Simulation summary

Task: estimate the r2SCAN+rVV10 with HSE06 band edges result for a Co₂Si(101) contact to hexagonal Si₃N₄(101̄0) (remark: this method failed a lab check: a barrier's change between two metals on one substrate).
Answer: Schottky barrier height for electrons 3.51 eV and Schottky barrier height for holes 2.28 eV

Q: What does r2SCAN+rVV10 with HSE06 band edges give for a Tm(101̄0) contact to PrNbO₄(010) (remark: this method failed a lab check: a barrier's change between two metals on one substrate; 4f levels left out)?
A: The Schottky barrier height for electrons is 0.391 eV and the Schottky barrier height for holes is 4.85 eV.

Q: What does r2SCAN+rVV10 with HSE06 band edges give for a LaSn₃(100) contact to Cu₃NbS₄(100) (remark: this method failed a lab check: a barrier's change between two metals on one substrate)?
A: The Schottky barrier height for electrons is 0.44 eV and the Schottky barrier height for holes is 2.14 eV.

Task: estimate the r2SCAN+rVV10 with HSE06 band edges result for a Ta₂Se₃(101̄) contact to BaO(100) (remark: this method failed a lab check: a barrier's change between two metals on one substrate).
Answer: Schottky barrier height for electrons 2.50 eV and Schottky barrier height for holes 0.731 eV

Q: What does r2SCAN+rVV10 with HSE06 band edges give for the single-layer InSe/Cd(0001) interface (remark: this method failed a lab check: a barrier's change between two contacts, against spectra)?
A: The Schottky barrier height for electrons is 0.042 eV and the Schottky barrier height for holes is 2.37 eV.

Q: What does r2SCAN with HSE06 band edges give for Li on GaN(000-1) (remark: this method failed its lab check)?
A: The Schottky barrier height for electrons is 0.88 eV and the Schottky barrier height for holes is 2.27 eV.

Q: What does r2SCAN+rVV10 with HSE06 band edges give for P4/nmm CuMnAs(110) on P-3m1 CaO2H2(0001) (remark: this method failed a lab check: a barrier's change between two metals on one substrate)?
A: The Schottky barrier height for electrons is 2.17 eV and the Schottky barrier height for holes is 3.97 eV.

Task: estimate the r2SCAN+rVV10 with HSE06 band edges result for a TaRu(101) contact to Ag₂GeO₃(011) (remark: this method failed a lab check: a barrier's change between two metals on one substrate).
Answer: Schottky barrier height for electrons -0.17 eV and Schottky barrier height for holes 1.41 eV

Task: estimate the r2SCAN+rVV10 with HSE06 band edges result for Re(0001) on a Ta₂O₅(100) substrate.
Answer: Schottky barrier height for electrons 1.18 eV

Task: estimate the r2SCAN+rVV10 with HSE06 band edges result for a Ta₂Ni(101) contact to cubic ZrO₂(110) (remark: this method failed a lab check: a barrier's change between two metals on one substrate).
Answer: Schottky barrier height for electrons 0.784 eV and Schottky barrier height for holes 4.21 eV

Task: estimate the r2SCAN+rVV10 with HSE06 band edges result for Fm-3m NbN(100) on R-3m Ca2PI(10-14) (remark: this method failed a lab check: a barrier's change between two metals on one substrate).
Answer: Schottky barrier height for electrons 0.758 eV and Schottky barrier height for holes 1.57 eV

Task: estimate the r2SCAN+rVV10 with HSE06 band edges result for Fd-3m YPt2(110) on I4/mmm Rb2CaH4(001) (remark: this method failed a lab check: a barrier's change between two metals on one substrate).
Answer: Schottky barrier height for electrons 0.97 eV and Schottky barrier height for holes 3.45 eV

Task: estimate the r2SCAN+rVV10 with HSE06 band edges result for a SrHg(110) contact to hexagonal BN(0001) (remark: this method failed a lab check: a barrier's change between two metals on one substrate).
Answer: Schottky barrier height for electrons 0.853 eV and Schottky barrier height for holes 4.66 eV

Task: estimate the r2SCAN+rVV10 with HSE06 band edges result for Ag(111) on Zr-ended CaZrO3(010) (orthorhombic perovskite structure).
Answer: Schottky barrier height for electrons 2.35 eV

Q: What does r2SCAN with hybrid band edges give for the GaN/Al₀.₆Y₀.₄O₁.₅ interface (remark: a learned potential made the glass; this method failed a lab check: barrier for electrons)?
A: The barrier height for electrons going from GaN to Al₀.₆Y₀.₄O₁.₅ is 2.045 eV.

Task: estimate the r2SCAN with hybrid band edges result for amorphous Al0.6Zr0.4O1.7 on GaN (remark: a learned potential made the glass; this method failed a lab check: barrier for electrons).
Answer: barrier height for electrons going from GaN to Al₀.₆Zr₀.₄O₁.₇ 2.249 eV